Computed values

Task: estimate the r2SCAN+rVV10 result for Ba₂PCl (R3̄m) (at 300 K).
Answer: κph 2.6 W m-1 K-1, isotopically pure κph 2.6 W m-1 K-1, polycrystalline lattice thermal conductivity (100 nm grain size) 2.1 W m-1 K-1, lattice thermal diffusivity (D_lat) 2.3 mm²/s, heat capacity at constant volume (Cv) 1.15 MJ/(m³ K) and anharmonic linewidth/frequency (heat-capacity-weighted, %) 3.0

Task: estimate the r2SCAN+rVV10 result for Cs₃NaPt₂(CN)₈·3H₂O (C2/c).
Answer: average Bader volume of H 2.3 Å³

Task: estimate the vdW-DF-cx result for Ac₂NI₃ (P1̄).
Answer: E_f -1.62 eV per atom

Task: estimate the r2SCAN + spin-orbit coupling result for positive charge carriers (holes) in Li₃PS₄ (Pmn2₁).
Answer: S at carrier concentration 1e+18 cm⁻³ and T = 300 K 582 uV/K, S at carrier concentration 1e+19 cm⁻³ and T = 300 K 386 uV/K, S at carrier concentration 1e+20 cm⁻³ and T = 300 K 210 uV/K and S at carrier concentration 1e+21 cm⁻³ and T = 300 K 95 uV/K

Q: What does r2SCAN+DMFT at 600 K with a fixed double counting give for FeCoSi₄ (Cmce) (double counting: fixed, bands: r2scan, kelvin: 600) (remark: with mostly assumed scattering)?
A: The electronic thermal conductivity κe in the paramagnetic state at 600 K from DMFT is 10.5 W m-1 K-1.

Task: estimate the r2SCAN and HSE06 result for Yb2O2(CN2) (P-3m1).
Answer: maximum polar-mode LO frequency ωLO 2246 1/cm

Task: estimate the DFT-r2SCAN result for ErRu₂Si₂ (I4/mmm).
Answer: color coordinate L* 74, a* (CIELAB colour) -3, CIELAB b* (+ yellow, − blue) 7 and C* 7

Q: What does HSE06 + spin-orbit coupling give for electrons in SrGaSbO5 (C2/c)?
A: The (S²σ/τ)_max at T = 300 K is 2.4 ×10¹⁰ W/(m K² s), the (S²σ/τ)_max at T = 600 K is 6.7 ×10¹⁰ W/(m K² s) and the (S²σ/τ)_max at T = 900 K is 12 ×10¹⁰ W/(m K² s).

Q: What does vdW-DF-C09 give for Li₂PtH₆ (Fm3̄m) (-2% uniaxial strain along [110])?
A: The strain energy is 0.744 meV atom⁻¹ and the uniaxial stress (+ tensile, − compressive) is -1.525 GPa.

Q: What does r2SCAN+rVV10 give for the (201) facet of WO(P₂O₇) (C2/m) (outermost layer O, subsurface 2 O, P (out of OP), half a layer of W, O (out of OP), 2 O and O)?
A: The theoretical band gap at the surface is 1.74 eV.

Q: What does r2SCAN-L give for V₂CO (P4/mmm) (remark: not the ground state; doubtful)?
A: The magnetic moment per atom is 0.26 Bohr magnetons per atom.

Q: What does DFT-HSE06 give for BiAsTeSe₂ (R3m)?
A: The theoretical direct band gap is 0.51 eV.

Q: What does DFT-r2SCAN give for Hf₃Zr₂Si₄ (P2₁/c)?
A: The fraction of the positive contribution to thermal expansion canceled by modes with negative Grüneisen parameters at 300 K (r2SCAN) is 0.00 %, the mean linear thermal expansion coefficient at 300 K within the full quasi-harmonic approximation (r2SCAN) is 7.6 10⁻⁶/K and the absolute deviation of the average CLTE at 300 K from 21 × 10⁻⁶/K, calculated with r²SCAN is 13.7 10⁻⁶/K.

Q: What does DFT-HSE06 give for Ga₅N₃O₃ (Pmm2)?
A: The theoretical bandgap is 3.26 eV.

Q: What does DFT-r2SCAN give for NdZnAsO (P4/nmm)?
A: The compression modulus is 79 GPa.

Task: estimate the DFT-r2SCAN result for TaMo₃B₂C₂ (Amm2) (remark: metallic, and in good metals electrons carry most of the heat).
Answer: bulk modulus divided by modulus of rigidity 1.55, longitudinal sound velocity vL 7.79 km s⁻¹, S-wave velocity VS 4.59 km s⁻¹, Debye velocity 5.09 km s⁻¹, Debye characteristic temperature 691 K and minimum lattice thermal conductivity κ_min 2.0 W m-1 K-1

Task: estimate the HSE06 + spin-orbit coupling result for positive charge carriers (holes) in Ag₃AsS₄ (Pmn2₁).
Answer: (S²σ/τ)_max at T = 300 K 10 ×10¹⁰ W/(m K² s), (S²σ/τ)_max at T = 600 K 27 ×10¹⁰ W/(m K² s) and (S²σ/τ)_max at T = 900 K 37 ×10¹⁰ W/(m K² s)

Task: estimate the DFT-r2SCAN result for Ca₂Ni₂Ga (C2/c).
Answer: EFG tensor eigenvalue Vzz for Ca 3.05 ×10²¹ V/m², η of the EFG at Ca 0.79, absolute value of the nuclear quadrupole coupling constant of calcium 3.01 MHz, highest nuclear quadrupole resonance frequency of calcium 0.601 MHz, EFG tensor eigenvalue Vzz for Ni -3.36 ×10²¹ V/m² and η of the EFG at Ni 0.58

Q: What does AM05 give for InGa₂P₃ (Imm2)?
A: The volume per atom is 22.1 Å3/atom.

Q: What does r2SCAN+rVV10 give for ZnO₂H₂(001) [P2₁2₁2₁] on Na₂Te(110) [Fm3̄m]?
A: The separation work is 0.84 J m-2, the smallest cross-interface atomic separation is 2.20 Å and the interface dipole (ID) is 1.34 eV.

Q: What does WC give for Ti2MnF9 (P-3m1)?
A: The magnetic moment per atom is 0.50 Bohr magnetons per atom.

Q: What does r2SCAN+rVV10 give for RbAgZnCl₄ (P2₁/m)?
A: The Cl 3p PDOS per atom integrated over occupied states is 5.7 and the chlorine 3p band centre (filled states only, valence band top at zero) is -2.32 eV.

Q: What does DFT-r2SCAN give for CdZnS2 (P3m1)?
A: The electron density-of-states effective mass is 0.18 m0, the effective density of states in the conduction band at 300 K is 1.9e+18 cm⁻³, the gap to the next-higher conduction band is 1.48 eV, the effective hole mass is 1.2 m0, the hole density-of-states effective mass is 1.9 m0 and the VB effective density of states at 300 K is 6.5e+19 cm⁻³.

Q: What does DFT-r2SCAN give for CaZrSiO₅ (C2/c)?
A: The electron density-of-states effective mass is 1.3 m0, the effective density of states in the conduction band at 300 K is 3.8e+19 cm⁻³, the gap to the next-higher conduction band is 0.40 eV, the effective hole mass is 1.6 m0, the hole density-of-states effective mass is 8.5 m0 and the VB effective density of states at 300 K is 6.3e+20 cm⁻³.

Task: estimate the DFT-r2SCAN result for GdGaO₃ (R3̄c).
Answer: NN Ga–O separation 1.97 Å and NN Gd–O separation 2.27 Å

Task: estimate the r2SCAN+rVV10 result for BaNp₂S₄ (Cmcm).
Answer: density of states at the Fermi level 0.071 per eV per atom

Task: estimate the r2SCAN+U result for ordered Ba₀.₂₅Sr₁.₇₅CuCoO₆ (Cm).
Answer: saturation magnetic polarisation Js 0.30 T and spin polarization at EF -52 %

Task: estimate the DFT-r2SCAN result for monoclinic Y₂MoO₆ (at 600 K).
Answer: 50% quantile of the κL-weighted phonon frequency distribution 62 1/cm and 90% quantile of the κL-weighted phonon frequency distribution 300 1/cm

Task: estimate the r2SCAN with HSE06 band edges result for the TiAl–CdSe(0001) interface (remark: this method failed a lab check: a barrier's change between two contacts on one III–V crystal; this method failed a lab check: a barrier's change between two nitrides or other such compounds on Si or Ge).
Answer: electron barrier height -0.247 eV and hole barrier height 1.66 eV

Q: What does r2SCAN+rVV10 give for Rb₆HgS₄ (P6₃mc)?
A: The 11 component of the elastic stiffness tensor in Voigt notation is 40.5 GPa, the 12 component of the elastic stiffness tensor in Voigt notation is 18.8 GPa, the 13 component of the elastic stiffness tensor in Voigt notation is 17.0 GPa, the 33 component of the elastic stiffness tensor in Voigt notation is 26.0 GPa and the 44 component of the elastic stiffness tensor in Voigt notation is 10.7 GPa.

Task: estimate the DFT-PBEsol result for CoPt₃Al₄ (R3) (at 3 GPa).
Answer: lowest zone-center optical phonon frequency (negative if imaginary) 101.2 1/cm

Q: What does DFT-PBEsol give for Pd₂CdAuZn (Cmcm)?
A: The Debye characteristic temperature from elastic data is 262.2 K.